When Sr6Ta2O11 (P1, no. 1) is calculated with r2SCAN, the bulk modulus is 100 GPa.